Li2S2Zn in P3m1, No. 156 was studied in DFT-r2SCAN, where its total spin moment equals 0.00 μB per formula unit.
AgAl2Cr in P4/nmm, No. 129 was studied in DFT-r2SCAN, where its total magnetic moment equals 0.00 μB per formula unit.
Ti4Ta2Nb5 in P-1 was studied in DFT-r2SCAN, where its total magnetic moment per formula unit equals 1.96 μB.
Within DFT-PBEsol, CdLiMgSn in F-43m, No. 216 is found to have a total spin moment per formula unit of 0.00 μB.
olivine LFP was studied in rev-vdW-DF2 (remark: in its own antiferromagnetic order), where its total magnetic moment per formula unit equals 0.00 μB.
Within r2SCAN+U, Cl6K2Np in C2/m, No. 12 is found to have a total spin moment of 3.00 μB per formula unit.
Within DFT-r2SCAN, NbMo2Ga in Fm-3m is found to have a net magnetic moment of 0.00 μB per formula unit.
9R-BaRuO3 in R-3m was studied in DFT-r2SCAN (remark: the magnetic order is undecided), where its magnetic moment equals 0.67 μB/formula unit.
V4RuAu2 in I4/mmm was studied in DFT-r2SCAN, where its magnetic moment equals 0.00 μB per formula unit.
picotpaulite (Fe2S3Tl) was studied in DFT-r2SCAN, where its magnetic moment equals 0.00 μB/formula unit.
AlCoNiO4 in P4122, No. 91 was studied in r2SCAN+U, where its magnetic moment per formula unit equals 0.00 μB.
O8P2PbSn in R-3, No. 148 was studied in DFT-PBEsol, where its total magnetic moment per formula unit equals 0.00 μB.